Simulation summary

When BaSbO2Cl (space group Cmcm) is calculated with GGA-PBE, the cell volume V is 435.6 Å³, the number of formula units Z is 4 and the volume per atom is 21.78 Å³.

When the Ag-Cu compound AgCu5 (space group P-62m) is calculated with TM, the unit cell volume is 73.50 Å³, the number of formula units Z is 1 and the volume per atom is 12.25 Å³.

We ran HSE06 hybrid DFT on Ca2Zn2SiGe (space group P-6m2) and found that its conventional cell volume is 130.2 Å³ and its number of formula units Z is 1.

We ran DFT-LDA on Zn2SSe (space group P3m1) and found that its unit-cell volume is 161.2 Å³ and its number of formula units Z is 2.

When R8 Ge is calculated with GFN1-xTB (tight binding), the unit cell volume (hexagonal axes, 24 atoms) is 538.2 Å³.

When K8NaLi3Sb4 (space group Imm2) is calculated with GGA-PBEsol, the conventional cell volume is 1096 Å³ and the number of atoms in the cell is 32.

We ran r2SCAN+rVV10 on Rb6Tl8O6Te (space group R-3) and found that its conventional cell volume (hexagonal axes, 63 atoms) is 1924 Å³ and its volume per atom is 30.54 Å³.

We ran r2SCAN+rVV10 on strontium gallium germanide (Sr2Ga7Ge) (space group P4mm) and found that its cell volume (10 atoms) is 209.0 Å³ and its volume per atom is 20.90 Å³.

We ran GGA-PBEsol on Mo2AsS2 (space group P2_1/m) and found that its cell volume (10 atoms) is 165.7 Å³ and its volume per atom is 16.57 Å³.

When Ga3AlN2P2 (space group R3m) is calculated with r2SCAN meta-GGA, the volume of the unit cell (hexagonal axes) is 373.6 Å³, the number of formula units Z is 3 and the volume per atom is 15.57 Å³.

We ran r2SCAN meta-GGA on CuSbS2 (space group C2/c) (remark: doubtful: it relaxed to a cell whose proportions differ from the given one's by over 8%) and found that its conventional cell volume (16 atoms) is 373.7 Å³ and its volume per atom is 23.35 Å³.

When Ni2Ge3 (space group P-3m1) is calculated with PET-OMat-S (machine-learned potential) (remark: doubtful: it relaxed to a cell whose proportions differ from the given one's by over 8%), the volume of the conventional unit cell (5 atoms) is 74.98 Å³ and the volume per atom is 15.00 Å³.

When hafnium zirconium oxide (HfZrO4) (space group I-4m2) is calculated with GGA-PBE, the unit cell volume (12 atoms) is 173.0 Å³ and the volume per atom is 14.42 Å³.

When Tl2LiAgI2Cl2 (space group Pmm2) is calculated with vdW-DF-cx, the cell volume is 244.2 Å³ and the number of atoms in the cell is 8.

We ran PET-OMat-S (machine-learned potential) on beryllium cadmium zinc selenide (BeCdZn2Se4) (space group Pmm2) and found that its conventional cell volume is 186.8 Å³ and its number of formula units Z is 1.

When lutetium scandium tungsten nitride (Lu2Sc4WN8) (space group C2/m) is calculated with DFT-LDA, the conventional cell volume (30 atoms) is 355.5 Å³.

When Cu2CdSnSTe3 (space group Cm) is calculated with GGA-PBEsol, the unit-cell volume is 432.0 Å³ and the number of formula units Z is 2.

We ran r2SCAN meta-GGA on In2Al3N4Sb (space group Imm2) and found that its volume of the conventional unit cell is 299.9 Å³ and its number of formula units Z is 2.

When the Ba-Sr-Ca compound Ba4Sr4Ca3 (space group C2/m) is calculated with r2SCAN meta-GGA, the unit-cell volume is 1237 Å³ and the number of formula units Z is 2.

When indium lithium oxide (InLiO) (space group C2/m) is calculated with GGA-PBE, the volume of the unit cell is 406.3 Å³ and the number of atoms in the cell is 24.

We ran r2SCAN+rVV10 on rubidium lithium protactinium sulfide (RbLiPaS3) (space group Cmcm) and found that its cell volume (Z = 4) is 617.0 Å³.

When Sc8SnSiGe2S4 (space group C2/m) is calculated with GGA-PBEsol, the conventional cell volume is 610.5 Å³ and the number of formula units Z is 2.

When SnSi3O8 (space group C2/m) is calculated with r2SCAN meta-GGA, the unit cell volume is 210.3 Å³, the number of atoms in the cell is 24 and the volume per atom is 8.761 Å³.

We ran r2SCAN+rVV10 on Li2GeBr4 (space group P4/mmm) and found that its volume of the conventional unit cell is 167.4 Å³, its number of atoms in the cell is 7 and its volume per atom is 23.91 Å³.